BeZn3Se3Te (space group R3m)
functional: PBEsol
volume of the conventional unit cell (hexagonal axes): 536.8 Å³
number of atoms in the cell: 24
volume per atom: 22.37 Å³

tetragonal CsRbAu2 (space group P4/mmm)
functional: r2SCAN
volume of the conventional unit cell: 147.9 Å³
number of formula units Z: 1

monoclinic CaIr2In2 (space group P21/m)
functional: MACE-MPA-0 (machine-learned potential)
volume of the conventional unit cell: 226.4 Å³
number of atoms in the cell: 10
volume per atom: 22.64 Å³

hexagonal InSn5Ta2S4 (space group P-6m2)
functional: r²SCAN+rVV10
volume of the conventional unit cell: 273.4 Å³
number of atoms in the cell: 12

rhombohedral NaBiTe2 (space group R-3m)
functional: r²SCAN+rVV10
volume of the conventional unit cell (hexagonal axes, Z = 3): 387.2 Å³

orthorhombic Li2TiTeO6 (space group Pnn2)
functional: PBE
volume of the conventional unit cell: 217.0 Å³
number of atoms in the cell: 20
volume per atom: 10.85 Å³

antifluorite lithium selenide
functional: SevenNet-0 (machine-learned potential)
volume of the conventional unit cell (12 atoms): 223.2 Å³

trigonal NbTiN (space group P31m)
functional: optB88-vdW
volume of the conventional unit cell: 115.9 Å³
number of formula units Z: 3